Simulation summary

tetragonal AgAlSiTe4 [I-4] (evaluated at temperature T = 600 K) was studied in r²SCAN+rVV10, where its phonon frequency below which 50% of the heat is carried equals 26 1/cm and its phonon frequency below which 90% of the heat is carried equals 64 1/cm.

orthorhombic AuSe3 [Pnma] was studied in r²SCAN+rVV10, where its number of 5d electrons per gold atom in filled states equals 9.4, its band center ε_5d − E_F of occupied Au states equals -4.86 eV, its number of 4p electrons per selenium atom in filled states equals 4.2 and its band center ε_4p − E_F of occupied Se states equals -4.05 eV.

Within hybrid DFT (HSE06), orthorhombic Na2AgTcF8 [Cmmm] is found to have a calculated smallest direct band-gap energy E_g,dir of 2.13 eV.

Within r²SCAN+rVV10, Fd-3m SrPd2(100) on P-43m Cu3NbSe4(100) is found to have a shortest distance across the interface of 2.40 Å and an interface dipole potential of -0.673 eV.

A Si atom occupying an Al lattice site (Si_Al) in brownmillerite Ca2Al2O5 (4b site (0.25, 0.57, 0.04), under growth conditions most favorable to the defect) was studied in r²SCAN with HSE06 band edges, where its ΔE_f(q = +1) with the Fermi energy at the VBM equals -2.73 eV.

Within DFT (r2SCAN), tetragonal Hf4IrAg [P4/mmm] is found to have a 450 nm reflectance of 49 %, a 550 nm reflectance of 55 %, a 633 nm reflectance of 50 % and a 650 nm reflectance of 50 %.

Within r²SCAN+SOC, BaCaTe2 [Pmmn] is found to have a magnitude of the valence-band spin splitting of 0.00 meV, a linear-in-k valence-band spin-splitting parameter of 0.00 eV Å, a magnitude of the conduction-band spin splitting of 0.00 meV and a spin-splitting parameter α of the conduction band of 0.00 eV Å.

rhombohedral NiPtO2 [R-3m] was studied in r²SCAN+U, where its unsigned quadrupole coupling constant (QCC) of O equals 3.21 MHz and its highest O NQR frequency equals 0.964 MHz.

Within r²SCAN+rVV10, C24H26N4O6S2 [P-1] is found to have a number of 2p electrons per nitrogen atom in filled states of 3.5, a mean energy of the filled nitrogen 2p states measured from the valence band edge of -6.36 eV, a number of 3p electrons per sulfur atom in filled states of 1.4 and a mean energy of the filled sulfur 3p states measured from the valence band edge of -7.11 eV.

Within r²SCAN+U, triclinic Li4FeW2SbO12 [P1] is found to have a ΔH_f of -2.12 eV/atom.

Within G0W0 from r²SCAN, rhombohedral Cu4Te3 [R-3m] (start: r²SCAN) is found to have a τ_e at 2 eV (G₀W₀) of 16.9 fs, a G0W0 electron inelastic mean free path at 2 eV of 6.5 nm, an inelastic lifetime τ of 2 eV holes in the G0W0 approximation of 4.0 fs, an inelastic scattering length of holes at 2 eV in the G0W0 approximation of 0.5 nm and a G0W0 electron inelastic mean free path at 5 eV of 1.6 nm.

jacobsite (MnFe2O4) was studied in rVV10, where its Mn spin moment equals 2.96 μ_B and its Fe spin moment equals 3.56 μ_B. In the lab, it shows an ordered moment of 4.6 μB (spinel, powder, for Mn, 4.2 K, mean over tetrahedral A site, about 81% Mn, rest Fe, neutron diffraction) and an ordered moment of 4.6 μB (spinel, powder, for Fe, 4.2 K, mean over octahedral B site, mostly Fe, some Mn, neutron diffraction).

Within DFT (PBEsol), Mg2CoZn2Cu [C2/m] is found to have a lowest optical-branch frequency at the BZ center (negative for an imaginary mode) of 99.35 1/cm.

cubic HfNbFe2 [Fm-3m] was studied in DFT (r2SCAN), where its 450 nm reflectance equals 58 %, its 550 nm reflectance equals 56 %, its 633 nm reflectance equals 59 % and its 650 nm reflectance equals 58 %.

Within hybrid DFT (HSE06), monoclinic LiHf2VF11 [C2/m] is found to have a calculated smallest direct band-gap energy E_g,dir of 3.87 eV and a bandgap calculated with spin–orbit coupling (SOC) of 3.84 eV.

Within r²SCAN+rVV10 with HSE06 band edges, MgGeP2 (001) with a Cu2CdSnS4 (001) overlayer is found to have a valence band offset of the film with respect to the substrate of -0.01 eV and a conduction band offset of the film with respect to the substrate of -1.03 eV.